First-principles data

Task: estimate the HSE06 hybrid DFT result for tetragonal Co2 Mg2 Sn1 in P4/mbm (remark: doubtful: it relaxed to a cell whose proportions differ from the given one's by over 8%).
Answer: unit cell volume 181.9 Å³ and number of formula units Z 2

Q: What does DFT (PBEsol) give for hexagonal Co1 Mn1 in P-6m2?
A: The unit cell volume is 20.05 Å³ and the number of formula units Z is 1.

Q: What does DFT (PBE) give for trigonal In1 N3 Sc2 in P-3m1?
A: The unit cell volume (6 atoms) is 72.21 Å³ and the volume per atom is 12.03 Å³.

Q: What does r2SCAN meta-GGA give for In3GaP2Sb2 in C2?
A: The unit cell volume is 455.8 Å³, the number of atoms in the cell is 16 and the volume per atom is 28.49 Å³.

Task: estimate the DFT (PBEsol) result for monoclinic ordered Al0.5Ga0.5Sb in Cm.
Answer: unit cell volume (32 atoms) 925.8 Å³

Q: What does HSE06 hybrid DFT give for GaAl3As2Sb2 in Cm?
A: The unit cell volume is 415.0 Å³ and the number of atoms in the cell is 16.

Q: What does BEEF-vdW give for Ta3W5 in I-4m2?
A: The unit cell volume is 269.4 Å³ and the number of formula units Z is 2.

Task: estimate the r2SCAN meta-GGA result for monoclinic F6 Sn1 Ti1 in C2/m.
Answer: unit cell volume 280.0 Å³ and number of formula units Z 2

Q: What does DFT (PBE) give for rock-salt NbC in Fm-3m?
A: The unit cell volume (8 atoms) is 89.88 Å³ and the volume per atom is 11.24 Å³.

Q: What does PET-OMAD-S (machine-learned potential) give for rutile hafnia?
A: The unit cell volume (Z = 2) is 74.25 Å³.

Task: estimate the r2SCAN+U result for trigonal Na1 Np1 O6 Ta1 in P-31c.
Answer: unit cell volume (18 atoms) 257.8 Å³ and volume per atom 14.32 Å³

Task: estimate the r2SCAN meta-GGA result for monoclinic Cu1 In2 Pd8 in C2/m.
Answer: unit cell volume (22 atoms) 341.2 Å³

Task: estimate the r2SCAN+rVV10 result for rhombohedral Ge3 K2 Sr14 Te9 in R3.
Answer: unit cell volume (hexagonal axes, Z = 3) 2890 Å³

Task: estimate the r2SCAN meta-GGA result for tetragonal Al2 As4 Se1 Sn1 Zn2 in I-4m2.
Answer: unit cell volume 479.2 Å³ and number of formula units Z 2

Task: estimate the HISS result for GdPd2Ge2 in Fmmm.
Answer: unit cell volume (Z = 4) 365.6 Å³

Task: estimate the DFT (PBEsol) result for Hf2IrGa3 in R-3m.
Answer: unit cell volume (hexagonal axes, Z = 3) 290.7 Å³